## triclinic Ag₂Zn₂Mo₃O₁₂ [P1, #1]
r2SCAN results
ΔHf: -1.73 eV/atom

## hexagonal NbCrP [P-62m, #189]
HSE06 results
DOS within ~0.2 eV of EF: 0.371 states/eV per atom
highest spin moment of any atom: 0.000 μB

## tetragonal Ir₃ZnGa₂ [P4/mmm, #123]
optB88-vdW results
remark: doubtful: it includes the strain energy of another functional's geometry
ΔHf: -0.33 eV/atom

## tetragonal CdIn₂GeAs₄ [I-42m, #121], antisite Ge on the In sublattice, in the growth that favours it most
r2SCAN+rVV10 with HSE06 band edges results
formation energy (charge +1, Fermi level at VBM): -0.15 eV
formation energy (charge 0, Fermi level at VBM): 0.31 eV

## tetragonal Nb₂Pd [P4/nmm, #129]
r2SCAN results
DOS within ~0.2 eV of EF: 0.787 states/eV per atom
Drude plasma energy ħω_p averaged over directions: 4.928 eV
in-plane Drude plasma frequency: 5.330 eV
intraband plasma frequency ωp (E ∥ c): 4.006 eV
(ρλ)_avg over directions: 9.992 10⁻¹⁶ Ω m²
ρλ perpendicular to the c-axis: 8.452 10⁻¹⁶ Ω m²

## monoclinic NaVCl₄ [C2/c, #15]
r2SCAN+U+rVV10 results
effective DOS Nv (T = 300 K): 6.8e+19 cm^-3
energy separation to the next valence band of the same spin: 0.16 eV
ΔE to VB top of opposite spin: 0.81 eV

## triclinic Se₂S [P1, #1]
r2SCAN+SOC results
remark: The undoped crystal's own electrons and holes change the coefficient by 10 μV/K or more up to 10¹⁸ per cm³ at 900 K, and the second set's often at heavier doping and lower temperature too. Those values hang on the gap, and on giving electrons and holes the same relaxation time. r2SCAN usually makes a gap too narrow. HSE06 gives these bands a gap of 1.95 eV
S (undoped, τ ∝ 1/DOS, 900 K): -765 μV K⁻¹

## tetragonal Zr₁₀CoSb₅ [I422, #97]
r2SCAN results
ΔHf: -0.72 eV/atom

## Ge (110) (Fd-3m)/SrSnO₃ (001) (Pnma) junction, coincidence cell 2
r2SCAN+rVV10 results
interfacial work of separation: 1.72 J m⁻²
minimum atom–atom distance between film and substrate: 1.79 Å
interface dipole Δ: 0.221 eV

## monoclinic Li₂MnP₂O₇ [P2₁/c, #14]
HSE06 results
maximum absolute local magnetic moment on Mn (atomic-sphere integration): 4.28 μB

## monoclinic VOF₃ [P2₁/c, #14]
r2SCAN results
Fröhlich coupling constant αh: 11
electron polaron coupling constant α: 14

## monoclinic C₁₀H₁₀CuN₄O₆ [P2₁/c, #14]
r2SCAN+rVV10 results
effective DOS Nv (T = 300 K): 9.9e+20 cm^-3
energy separation to the next valence band of the same spin: 0.00 eV
ΔE to VB top of opposite spin: 0.19 eV

## BaPtAu3 [P63/mmc]
r2SCAN results
barium 5d density of states at the Fermi energy per eV per barium atom: 0.25
platinum 5d density of states at the Fermi energy per eV per platinum atom: 0.43
gold 5d density of states at the Fermi energy per eV per gold atom: 0.083

## YCu4In [F-43m]
vdW-DF-cx results
calculated band gap: 0.00 eV

## AlN–AlGaN (50% Al) heterointerface, strained to Al₀.₃₅Ga₀.₆₅N (0001)
HSE06+SOC results
ΔEc (second layer relative to the first layer): -0.797 eV
calculated Eg(first layer): 5.27 eV
calculated Eg(second layer): 4.27 eV

## Li9BiSb2 [Immm]
LAK results
remark: doubtful: it includes the strain energy of another functional's geometry
ΔHf: -0.55 eV/atom

## kalicinite (KHCO₃)
r2SCAN+rVV10 shifted to the HSE06 gap results
long-wavelength refractive index: 1.52
high-frequency relative permittivity: 2.32
real refractive index (589 nm): 1.53
optical anisotropy Δn in the long-wavelength limit: 0.206
birefringence (λ = 589 nm): 0.214
Abbe number: 75
expt.: refractive index 1.482 (monoclinic, at 589 nm)

## trigonal Sc₂TiN₃ [P-3m1, #164]
PBEsol results
V/N: 10.4 Å3/atom

## CuAlTe2 [I-42d]
r2SCAN results
V/N: 27.4 Å3/atom

## rhombohedral Mg₄SnSi [R-3m, #166], at 300 K
r2SCAN results
lattice thermal conductivity along the a axis within a single 100 nm grain: 3.9 W m-1 K-1
lattice thermal conductivity along the b axis within a single 100 nm grain: 3.9 W m-1 K-1
lattice thermal conductivity κL of an individual 100 nm crystallite along the c axis: 2.7 W m-1 K-1

## InAsSb (6.25% Sb)–In₀.₈₁₂₅Al₀.₀₆₂₅Ga₀.₁₂₅As heterointerface, strained to InAs (001)
HSE06+SOC results
ΔEc (second layer relative to the first layer): 0.0807 eV
ΔEv (first layer relative to the second layer): 0.0677 eV
calculated Eg(first layer): 0.212 eV
calculated Eg(second layer): 0.360 eV

## Sr3Ga3SbSi2O14 [P321], electrons
r2SCAN+SOC results
absolute Seebeck coefficient S(T = 300 K) at doping level N = 1e+18 cm⁻³: -388 μV K⁻¹
absolute Seebeck coefficient S(T = 300 K) at doping level N = 1e+19 cm⁻³: -199 μV K⁻¹
absolute Seebeck coefficient S(T = 300 K) at doping level N = 1e+20 cm⁻³: -62 μV K⁻¹

## orthorhombic FeCoB [Fmmm, #69], double counting: fixed, kelvin: 600
r2SCAN+DMFT at 600 K with a fixed double counting results
share of the density of states projected onto magnetic ions at the poorer gap edge in dynamical mean-field theory (0 if there is no gap or a wide band sets it): 0.00 %

## rhombohedral NaBi₂PaS₆ [R3, #146]
r2SCAN+rVV10 results
me* in the ab plane: 16 m₀
me*[001]: 12 m₀